| Compound | Symmetry | Theory | Cell volume [Å³] | Number of formula units Z | Volume per atom [Å³] |
|---|---|---|---|---|---|
| Pd2Pt3Ag4 | Fmm2 | PBEsol | 557.9 | 4 | 15.50 |